DFT results

Crystal & Space group & Functional & Result \\
\hline
Au4Ge & Cmmm & DFT (r2SCAN) & unscreened plasma energy of the conduction electrons 7.59 eV; minimum unscreened plasma energy over polarizations 7.28 eV; −Re(ε)/Im(ε) at a wavelength of 633 nm 1.0; opaque-surface solar absorptance α_sol 26 %; visible transmittance T_vis at a film thickness of 10 nm 34 %; width of the photon-energy range with hyperbolic dispersion 0.00 eV \\
Y4N3 & Pm-3m & DFT (r2SCAN) & unscreened plasma energy of the conduction electrons 3.27 eV; ħω of the lowest plasmon 12.75 eV; opaque-surface solar absorptance α_sol 61 %; visible transmittance T_vis at a film thickness of 10 nm 58 %; average interband dielectric loss factor ε″ over the 800–2500 nm band 14 \\
Pd2AgAs & Cmcm & DFT (r2SCAN) & unscreened plasma energy of the conduction electrons 4.35 eV; minimum unscreened plasma energy over polarizations 3.83 eV; −Re(ε)/Im(ε) at a wavelength of 633 nm 0.22; opaque-surface solar absorptance α_sol 40 %; visible transmittance T_vis at a film thickness of 10 nm 30 %; width of the photon-energy range with hyperbolic dispersion 0.00 eV \\
V5RhIr4 & P4/mmm & DFT (r2SCAN) & unscreened plasma energy of the conduction electrons 6.13 eV; minimum unscreened plasma energy over polarizations 5.32 eV; ħω of the lowest plasmon 12.37 eV; opaque-surface solar absorptance α_sol 37 %; visible transmittance T_vis at a film thickness of 10 nm 11 %; width of the photon-energy range with hyperbolic dispersion 0.00 eV \\
Y3ZrO & Pm-3m & DFT (r2SCAN) & unscreened plasma energy of the conduction electrons 2.37 eV; ħω of the lowest plasmon 8.22 eV; −Re(ε)/Im(ε) at a wavelength of 633 nm 0.15; opaque-surface solar absorptance α_sol 46 %; visible transmittance T_vis at a film thickness of 10 nm 33 %; average interband dielectric loss factor ε″ over the 800–2500 nm band 30 \\
W4Mn3 & P6/mmm & DFT (r2SCAN) & unscreened plasma energy of the conduction electrons 2.43 eV; minimum unscreened plasma energy over polarizations 1.86 eV; −Re(ε)/Im(ε) at a wavelength of 633 nm 0.03; opaque-surface solar absorptance α_sol 37 %; visible transmittance T_vis at a film thickness of 10 nm 15 %; width of the photon-energy range with hyperbolic dispersion 0.00 eV \\
Y4RhIr3 & P4/mmm & DFT (r2SCAN) & unscreened plasma energy of the conduction electrons 3.83 eV; minimum unscreened plasma energy over polarizations 3.64 eV; ħω of the lowest plasmon 11.09 eV; −Re(ε)/Im(ε) at a wavelength of 633 nm 0.85; opaque-surface solar absorptance α_sol 36 %; visible transmittance T_vis at a film thickness of 10 nm 47 % \\
Zr5MnRu4 & P4/mmm & DFT (r2SCAN) & unscreened plasma energy of the conduction electrons 3.83 eV; minimum unscreened plasma energy over polarizations 3.46 eV; ħω of the lowest plasmon 12.17 eV; opaque-surface solar absorptance α_sol 43 %; visible transmittance T_vis at a film thickness of 10 nm 21 %; width of the photon-energy range with hyperbolic dispersion 0.00 eV \\
Y6PdZn5 & Immm & DFT (r2SCAN) & unscreened plasma energy of the conduction electrons 3.27 eV; minimum unscreened plasma energy over polarizations 3.05 eV; ħω of the lowest plasmon 12.49 eV; −Re(ε)/Im(ε) at a wavelength of 633 nm 0.01; opaque-surface solar absorptance α_sol 46 %; visible transmittance T_vis at a film thickness of 10 nm 33 % \\
LaRhC2 & Amm2 & DFT (r2SCAN) & unscreened plasma energy of the conduction electrons 1.56 eV; minimum unscreened plasma energy over polarizations 1.35 eV; ħω of the lowest plasmon 13.50 eV; opaque-surface solar absorptance α_sol 58 %; visible transmittance T_vis at a film thickness of 10 nm 27 %; width of the photon-energy range with hyperbolic dispersion 0.00 eV \\
BaMg2Pt3 & P6/mmm & DFT (r2SCAN) & unscreened plasma energy of the conduction electrons 5.11 eV; minimum unscreened plasma energy over polarizations 4.03 eV; ħω of the lowest plasmon 2.31 eV; energy width of the transparent range above the plasmon 0.00 eV; −Re(ε)/Im(ε) at a wavelength of 633 nm 0.60; opaque-surface solar absorptance α_sol 36 % \\
Mg2NiAg & P4/mmm & DFT (r2SCAN) & unscreened plasma energy of the conduction electrons 6.53 eV; minimum unscreened plasma energy over polarizations 6.46 eV; ħω of the lowest plasmon 10.49 eV; −Re(ε)/Im(ε) at a wavelength of 633 nm 0.54; opaque-surface solar absorptance α_sol 26 %; visible transmittance T_vis at a film thickness of 10 nm 28 % \\